According to r²SCAN, Cu1 Ni6 W1 [P4/mmm] has a C11 of 321 GPa, a C12 of 193 GPa, a C13 of 197 GPa, a C33 of 305 GPa, a C44 of 148 GPa and a C66 of 133 GPa. At the r²SCAN level, Co1 Cu1 La2 Mg4(102) surface [Amm2] (outermost layer La, subsurface Mg) shows a mean surface energy γ of 0.94 J/m2 and a mean direction-averaged surface stress (tensile positive) of 0.3 N/m. At the r²SCAN level, lithium azide [C2/m] shows a shear modulus μ of 16 GPa and a modulus of elasticity of 43 GPa. According to r²SCAN, Si2 Ta2 Ti1 [P4/mbm] has an unscreened plasma energy of the conduction electrons of 2.63 eV, a minimum unscreened plasma energy over polarizations of 2.45 eV, an energy of the lowest-lying plasmon of 20.48 eV, a negative of the ratio of the real to the imaginary part of the permittivity at 633 nm of 0.02, a fraction of incident sunlight absorbed by an opaque specimen of 43 % and a fraction of daylight transmitted by a 10-nm-thick film of 23 %. At the r2SCAN with hybrid band edges level, amorphous Nb1O1.52N0.65 on monolayer MoTe2 (remark: a learned potential made the glass; this method failed its lab check) shows an electron injection barrier of -0.351 eV and a hole injection barrier of 2.582 eV. According to r²SCAN, Ag4 Ca5 Zn1(001) surface [P4/mmm] (outermost layer Ag, subsurface Ca, Ag, Ca, Ag, Ca and Ag) has a work function φ of 3.85 eV. At the HSE06 level, Eu1 F1 Li1 Te1 [P4/nmm] (remark: doubtful) shows a hole effective mass (harmonic mean over directions) of 1.994 m_e. At the HSE06 level, Fe1 O8 Se2 Tl1 [R-3] shows a calculated minimum direct band gap of 3.28 eV and a calculated band gap including spin-orbit coupling of 3.24 eV. According to r2SCAN + spin-orbit coupling, hole carriers in Mg2 O8 Te3 [C2/c] has a thermoelectric power at 600 K and a carrier density of 1e+18 cm⁻³ of 732 μV/K, a thermoelectric power at 600 K and a carrier density of 1e+19 cm⁻³ of 534 μV/K, a thermoelectric power at 600 K and a carrier density of 1e+20 cm⁻³ of 336 μV/K and a thermoelectric power at 600 K and a carrier density of 1e+21 cm⁻³ of 143 μV/K. According to r2SCAN+rVV10, CmTeCl [P4/nmm] has an rms vibrational amplitude of curium parallel to c at 298 K of 0.088 angstrom, an rms displacement of Cm perpendicular to c at 298 K of 0.088 angstrom, an rms thermal displacement of Te atoms parallel to c at 298 K of 0.083 angstrom, a u_rms,⊥c(Te, 298 K) of 0.090 angstrom, an rms thermal displacement of Cl atoms parallel to c at 298 K of 0.100 angstrom and a u_rms,⊥c(Cl, 298 K) of 0.094 angstrom. At the r2SCAN shifted to the HSE06 gap level, LiAgSc2Se4 [P2/m] shows a calculated offset of the absorption onset above the band gap of 0.71 eV, a direct absorption edge (α = 10 μm⁻¹) of 2.80 eV, a direct absorption coefficient at 589 nm of 0.00 per μm and a η_max of an ideal 0.5 μm thick solar cell (direct transitions only) of 8.8 %. According to r2SCAN+rVV10, Bi3 Cl1 S2 Se2 [C2/m] has an energy separation ΔE to the next valence band of 0.79 eV. According to r2SCAN + spin-orbit coupling, hole carriers in Ag6 F8 Sr1 [R-3] (remark: The undoped crystal's own electrons and holes change the coefficient by 10 μV/K or more up to 10¹⁸ per cm³ at 600 K and up to 10¹⁹ at 900 K, and the second set's often at heavier doping and lower temperature too. Those values, of which some even have their sign reversed, hang on the gap, and on giving electrons and holes the same relaxation time. r2SCAN usually makes a gap too narrow. HSE06 gives these bands a gap of 2.39 eV; The holes are so heavy that they may hop rather than move in bands, which the calculation assumes) has a thermoelectric power at 300 K and a carrier density of 1e+18 cm⁻³ of 799 μV/K, a thermoelectric power at 300 K and a carrier density of 1e+19 cm⁻³ of 601 μV/K, a thermoelectric power at 300 K and a carrier density of 1e+20 cm⁻³ of 403 μV/K and a thermoelectric power at 300 K and a carrier density of 1e+21 cm⁻³ of 208 μV/K. At the rev-vdW-DF2 level, Br8 Cl7 Ga8 Tl1 [P1] shows a ρ_calc of 3.75 g/cm³ and a signed distance to the hull of all other phases (positive above) of 53 meV per atom. At the PBEsol level, Zr3Nb3Ir2 [Pmm2] shows a bulk modulus K of 193 GPa. According to r²SCAN, K3 O6 Pa1 Sn2 [P-3m1] has a hull distance of 0.0 meV per atom, a cohesive energy of the solid of 5.06 eV atom⁻¹, a ρ_calc of 4.95 g/cm³ and a formation energy per atom including spin-orbit coupling of -2.356 eV atom⁻¹.